DFT results

SnSi3C2Ge2 [Cmm2] by PBEsol → unit-cell volume 259.6 Å³, number of atoms in the cell 16
Ca8Bi3AsO2 [Amm2] by r²SCAN → unit-cell volume (Z = 2) 721.8 Å³
Cd2TaPd9 [P4/mmm] by r²SCAN → unit-cell volume 188.2 Å³, number of formula units Z 1
HfVN2 [Ama2] by PBE → unit-cell volume 330.1 Å³, number of formula units Z 8
Cs2CuPaSe4 [Fddd] by r2SCAN+rVV10 → unit-cell volume (64 atoms) 2343 Å³, volume per atom 36.61 Å³
CuPaO4 [P4/nmm] by r2SCAN+rVV10 → unit-cell volume (12 atoms) 158.8 Å³
Tl8Ga [C2/m] by r²SCAN → unit-cell volume 520.5 Å³, number of formula units Z 2
Y2AuAl6Ge4 [R-3m] by r²SCAN → unit-cell volume (hexagonal axes) 784.7 Å³, number of formula units Z 3, volume per atom 20.12 Å³
Pd3Ni7 [C2/m] by PET-OMat-S (machine-learned potential) → unit-cell volume 244.8 Å³, number of formula units Z 2, volume per atom 12.24 Å³
LiSrGa [I4/mmm] by r²SCAN → unit-cell volume (12 atoms) 315.6 Å³
1T-HfS2 by optB86b-vdW → unit-cell volume (3 atoms) 66.04 Å³
Sr2BeP2 [Cmc21] by PET-OMAD-S (machine-learned potential) → unit-cell volume (20 atoms) 477.8 Å³
Y5Ni19B6 [P6/mmm] by PBE → unit-cell volume (Z = 1) 363.9 Å³, volume per atom 12.13 Å³
Sc3CoAl [C2/m] by r²SCAN → unit-cell volume (Z = 4) 382.4 Å³
DyVO4 [I41/amd] by optB88-vdW → unit-cell volume (24 atoms) 322.6 Å³
MnSnF4 [I41md] by r2SCAN+U → unit-cell volume 380.9 Å³, number of atoms in the cell 24
Al7InN8 [P-3m1] by r²SCAN → unit-cell volume 144.4 Å³, number of atoms in the cell 16
Hf4N [Pm-3m] by PET-OMat-S (machine-learned potential) → unit-cell volume (5 atoms) 91.34 Å³
BaCaSi2N4 [Pbcm] by r2SCAN+rVV10 → unit-cell volume (32 atoms) 441.9 Å³, volume per atom 13.81 Å³
fluorite-type YH2 by PET-OMat (a learned potential that was trained on PBE), at its own relaxed structure and not DFT's → unit-cell volume (Z = 4) 141.1 Å³
V2RhSbO6 [P1] by PBE+U → unit-cell volume 236.0 Å³, number of atoms in the cell 20, volume per atom 11.80 Å³
hexagonal Y2O3 [P-3m1] by PET-OMat-S (machine-learned potential) → unit-cell volume (Z = 1) 68.74 Å³, volume per atom 13.75 Å³
Fe3P2O10 [C2/m] by MACE-MPA-0 (machine-learned potential) → unit-cell volume (30 atoms) 356.3 Å³, volume per atom 11.88 Å³
MgZrRhZn [F-43m] by r²SCAN → unit-cell volume 269.2 Å³, number of atoms in the cell 16, volume per atom 16.82 Å³